crystal, symmetry, case, method, remark, result
MgCrNi6, P4/mmm, -, r2SCAN, -, field gradient Vzz (Mg) 0.12 ×10²¹ V/m²; field gradient's asymmetry (Mg) 0.00; quadrupole coupling size (Mg) 0.576 MHz; highest NQR line (Mg) 0.173 MHz; field gradient Vzz (Cr) 0.34 ×10²¹ V/m²; field gradient's asymmetry (Cr) 0.00
La2Sc3Rh2, C2/m, -, r2SCAN, -, plasma frequency 2.57 eV; rms Fermi velocity 2.56 ×10⁵ m/s; resistivity times mean free path 20.4 ×10⁻¹⁶ Ω m²; lowest plasma frequency 2.45 eV; highest plasma frequency 2.70 eV; resistivity times mean free path along best axis 19.0 ×10⁻¹⁶ Ω m²
Mg2PdPt6, P42/mnm, -, r2SCAN, -, absorption of a small sphere in water (400 to 700 nm) 12 μm²/μm³; absorption of a small sphere in water (700 to 1350 nm) 3.1 μm²/μm³
Ba4Au3Ge20, Pm-3n, -, AM05, -, formation energy -0.34 eV/atom
Zr2NiIr, Amm2, -, r2SCAN, -, calculated band gap 0.00 eV
La5Rh2Ge5, C2/m, -, r2SCAN, -, calculated band gap 0.00 eV
Ba2ZrTiS6, R-3m, conduction electrons, r2SCAN + SOC, "The undoped crystal's own electrons and holes change the coefficient by 10 μV/K or more up to 10¹⁸ per cm³ at 300 K, up to 10¹⁹ at 600 K and up to 10²⁰ at 900 K, and the second set's often at heavier doping and lower temperature too. Those values hang on the gap, and on giving electrons and holes the same relaxation time. r2SCAN usually makes a gap too narrow. HSE06 gives these bands a gap of 0.64 eV", Seebeck coefficient at 300 K (doping 1e+18 per cm³) -289 μV/K; Seebeck coefficient at 300 K (doping 1e+19 per cm³) -149 μV/K; Seebeck coefficient at 300 K (doping 1e+20 per cm³) -53 μV/K; Seebeck coefficient at 300 K (doping 1e+21 per cm³) -38 μV/K
Hg2PtCu3, P-3m1, -, HSE06, -, volume 15.3 Å³/atom